At the r²SCAN level, tetragonal NbMo4Ge10 [I4/mmm, #139] (spin-orbit: if heavy) shows a phonon-limited electrical resistivity at 300 K in the lowest-resistivity direction of 22.35 μΩ cm, an electrical resistivity anisotropy ratio (max/min) of 2.73, a ρph(77 K) from Ziman's formula (r2SCAN, with any SOC correction) of 3.46 μΩ cm, a phonon-limited TCR at 300 K (r2SCAN, including any SOC correction) of 0.376 % per K, an electron transport relaxation time τtr at 300 K (Drude model, r2SCAN, incl. any SOC correction) of 23.9 fs and a r2SCAN plasma energy including any spin-orbit correction of 2.69 eV.